Simulation summary

## CuNpCl5 (space group C2/c, #15)
r2SCAN+rVV10 results
m* of holes at 19° from the a-axis: 5.1 mₑ
mh* along b: 7.2 mₑ
hole effective mass at 19° from the normal to the ab plane: 14 mₑ